Calculated properties

[r2SCAN+rVV10 shifted to the HSE06 gap] PtSnO4 (C2/m): refractive index in the long-wavelength limit = 2.29, high-frequency relative permittivity = 5.26, 589 nm refractive index = 2.38, long-wavelength Δn = 0.425, birefringence Δn at 589 nm = 0.472, Abbe number = 22
[r2SCAN shifted to the HSE06 gap] tetragonal F5ORb2V (No. 107): refractive index in the long-wavelength limit = 1.58, high-frequency relative permittivity = 2.50, 589 nm refractive index = 1.60, long-wavelength Δn = 0.136, birefringence Δn at 589 nm = 0.150, Abbe number = 37
[r2SCAN+rVV10 shifted to the HSE06 gap] C20H12Br2N2 (P-1): refractive index in the long-wavelength limit = 1.94, high-frequency relative permittivity = 3.75, 589 nm refractive index = 2.04, long-wavelength Δn = 0.530, birefringence Δn at 589 nm = 0.674, Abbe number = 10
[r2SCAN+rVV10 shifted to the HSE06 gap] monoclinic Br6Cs2Rb3Tl (No. 12): refractive index in the long-wavelength limit = 1.70, high-frequency relative permittivity = 2.88, 589 nm refractive index = 1.73, long-wavelength Δn = 0.007, birefringence Δn at 589 nm = 0.008, Abbe number = 28